{"formula": "Sr2LaPd4Sn3", "sg": "P-4m2", "xc": "DFT-r2SCAN", "PDOS(EF) of strontium 4d orbitals per eV per atom of Sr": 0.42, "PDOS(EF) of lanthanum 5d orbitals per eV per atom of La": 0.65, "PDOS(EF) of lanthanum 4f orbitals per eV per atom of La": 0.063, "PDOS(EF) of palladium 4d orbitals per eV per atom of Pd": 0.22, "PDOS(EF) of tin 5s orbitals per eV per atom of Sn": 0.041, "PDOS(EF) of tin 5p orbitals per eV per atom of Sn": 0.59}
{"formula": "ordered HgAl3.5In0.5Sb4Te", "sg": "Pm", "xc": "DFT-r2SCAN", "mean bond length at the In site for 4-fold coordination [angstrom]": 2.804, "mean bond length at the Al site for 4-fold coordination [angstrom]": 2.687}
{"formula": "NbNaN2", "sg": "R-3m", "xc": "DFT-r2SCAN", "bulk modulus B0 [GPa]": 143}
{"formula": "ZnCaSi2N4", "sg": "I-4", "xc": "HSE06+BSE", "n at 589 nm including e–h interaction": 2.314}
{"formula": "K6MnSe4", "sg": "P63mc", "case": "at 300 K", "xc": "r2SCAN+rVV10", "κL,a [W m⁻¹ K⁻¹]": 0.96, "phonon thermal conductivity along b [W m⁻¹ K⁻¹]": 0.96, "lattice thermal conductivity κl in the c direction [W m⁻¹ K⁻¹]": 1.0}
{"formula": "MgRuIrSb", "sg": "F-43m", "xc": "DFT-r2SCAN", "mean Mg Bader volume [Å³]": 4.9, "mean Ru Bader volume [Å³]": 18.6, "mean Ir Bader volume [Å³]": 22.1, "mean Sb Bader volume [Å³]": 16.5}
{"formula": "Mg2Te3", "sg": "C2/c", "xc": "DFT-HSE06", "calculated minimum direct band gap [eV]": 2.13, "calculated SOC-corrected band gap [eV]": 1.81, "calculated min. direct gap (incl. SOC) [eV]": 1.99}
{"formula": "MnCs3O4", "sg": "Imm2", "xc": "r2SCAN+U", "C44 [GPa]": 11.7, "C55 [GPa]": 4.5, "C66 [GPa]": 13.8}
{"formula": "BiPd5Mg", "sg": "P4/mmm", "xc": "DFT-r2SCAN", "real part ε1 of the complex permittivity for 633 nm light": -7.9, "imaginary permittivity ε″ at 633 nm": 23}
{"formula": "Sn2La6CN", "sg": "Fm-3m", "xc": "DFT-r2SCAN", "PDOS(EF) of lanthanum 5d orbitals per eV per atom of La": 0.72, "PDOS(EF) of lanthanum 4f orbitals per eV per atom of La": 0.093, "PDOS(EF) of tin 5s orbitals per eV per atom of Sn": 0.009, "PDOS(EF) of tin 5p orbitals per eV per atom of Sn": 0.17, "PDOS(EF) of carbon 2p orbitals per eV per atom of C": 0.082, "PDOS(EF) of nitrogen 2p orbitals per eV per atom of N": 0.070}
{"formula": "PbBAsS4", "sg": "P2_1", "xc": "r2SCAN shifted to the HSE06 gap+SOC", "calculated onset energy in excess of the band gap Eg [eV]": 0.01, "direct absorption edge (α = 10 μm⁻¹) [eV]": 2.86, "direct optical absorption coefficient α at λ = 589 nm [per μm]": 0.00, "ideal solar cell efficiency for a 0.5 μm thick absorber with direct absorption only [%]": 12.2}
{"formula": "MnVO3", "sg": "P-1", "xc": "r2SCAN+U", "cV(298 K) [J/(g K)]": 0.622}
{"formula": "ZnPb3Se2Te2", "sg": "Pmm2", "xc": "DFT-r2SCAN", "remark": "doubtful: two programs disagree under PBEsol", "cell volume per atom [Å3/atom]": 31.2}
{"formula": "BiAsN", "sg": "Cm", "xc": "r2SCAN and r2SCAN+rVV10", "electronic dielectric constant": 10.1, "ionic permittivity": 0.38, "RI": 3.17, "double refraction": 1.541, "sub-gap reflectivity R": 0.271, "αe [Å³ per formula unit]": 15.6}
{"formula": "ZnY2S4", "sg": "Fd-3m", "xc": "r2SCAN shifted to the HSE06 gap", "direct optical absorption coefficient α at λ = 589 nm [per μm]": 0.49, "ideal solar cell efficiency for a 0.5 μm thick absorber with direct absorption only [%]": 11.8}
{"formula": "In13Bi3", "sg": "Amm2", "xc": "DFT-r2SCAN", "⟨q_Bader⟩(In) [e]": 0.06, "⟨q_Bader⟩(Bi) [e]": -0.25}
{"formula": "CaNiPu2N4", "sg": "Cmcm", "xc": "DFT-r2SCAN", "density of states at the Fermi level with spin-orbit coupling [per eV per atom]": 0.27}
{"formula": "MoTaO4", "sg": "I4_1md", "xc": "r2SCAN+U", "mean on-site interatomic force constant (IFC) for Ta [N/m]": 385, "mean on-site interatomic force constant (IFC) for Mo [N/m]": 377, "mean on-site interatomic force constant (IFC) for O [N/m]": 215}
{"formula": "AgInS2", "sg": "R3m", "xc": "DFT-r2SCAN", "electron occupation of the 4d subshell per silver atom": 9.9, "Ag 4d-band center vs. VBM (occupied states) [eV]": -2.91, "electron occupation of the 5s subshell per indium atom": 0.9, "In 5s-band center vs. VBM (occupied states) [eV]": -6.08, "electron occupation of the 5p subshell per indium atom": 1.6, "electron occupation of the 3p subshell per sulfur atom": 4.8}
{"formula": "VAg2RbS4", "sg": "Ama2", "xc": "r2SCAN+rVV10", "closest V–S contact distance [angstrom]": 2.14, "closest Ag–S contact distance [angstrom]": 2.46, "closest Rb–S contact distance [angstrom]": 3.34}
{"formula": "TaAlPb2O6", "sg": "Fm-3m", "xc": "DFT-HSE06", "cell volume per atom [Å3/atom]": 12.0}
{"formula": "TiAg2K2S4", "sg": "P4_2/mcm", "xc": "DFT-HSE06", "calculated minimum direct band gap [eV]": 2.69, "calculated SOC-corrected band gap [eV]": 2.29}
{"formula": "LaRhB2O6", "sg": "R-3", "xc": "DFT-r2SCAN", "ΔE(VB1–VB2) [eV]": 0.17}
{"formula": "C3H5N5O2", "sg": "C2/c", "xc": "DFT-HSE06", "calculated minimum direct band gap [eV]": 4.55, "calculated SOC-corrected band gap [eV]": 4.55}
{"formula": "Al6NiY2Si4", "sg": "R-3m", "xc": "DFT-r2SCAN", "electric field gradient Vzz at Y [×10²¹ V/m²]": 0.48, "EFG asymmetry (Y)": 0.00}
{"formula": "Cr2Mn3Ga", "sg": "P4/mmm", "xc": "DFT-r2SCAN", "magnetic moment per atom [Bohr magnetons per atom]": 0.82}
{"formula": "Sn4Ni2Sr3", "sg": "C2/m", "xc": "DFT-r2SCAN", "⟨q_Bader⟩(Sr) [e]": 1.34, "⟨q_Bader⟩(Ni) [e]": -0.60, "⟨q_Bader⟩(Sn) [e]": -0.71}
{"formula": "tetragonal sodium tetrahydridoborate", "sg": "P4_2/nmc", "xc": "DFT-r2SCAN", "unsigned quadrupole coupling constant (QCC) of B [MHz]": 0.0056, "highest pure quadrupole resonance frequency of boron [MHz]": 0.0028, "electric field gradient Vzz at H [×10²¹ V/m²]": 1.80, "EFG asymmetry (H)": 0.01, "unsigned quadrupole coupling constant (QCC) of H [MHz]": 0.124, "highest pure quadrupole resonance frequency of hydrogen [MHz]": 0.094}
{"formula": "Ti3C", "sg": "Immm", "xc": "WC", "average DOS within approximately ±0.2 eV of the Fermi level [states/eV per atom]": 0.948, "average vF [10⁵ m/s]": 2.220}
{"formula": "MnZn3S4", "sg": "P-43m", "xc": "DFT-HSE06", "calculated minimum direct band gap [eV]": 3.19}
{"formula": "Nb4Ti3Ba8O24", "sg": "P3m1", "xc": "DFT-r2SCAN", "m*_DOS (electrons) [m0]": 1.6, "conduction band effective density of states Nc at room temperature [cm⁻³]": 4.9e+19, "E_CB2 − E_CB1 [eV]": 0.09, "hole effective mass mp* [m0]": 3.9, "density-of-states mass md* for holes [m0]": 3.0, "Nv at room temperature [cm⁻³]": 1.3e+20}
{"formula": "indium monophosphide (InP)", "sg": "P4_2/mnm", "case": "(1 0 0) facet, 14.3 Å film", "xc": "HSE12s", "surface IP [eV]": 5.73, "experiment": "InP (F-43m): surface ionisation energy = 5.65 eV ((100) face, cleaned and annealed surface, UV photoemission)"}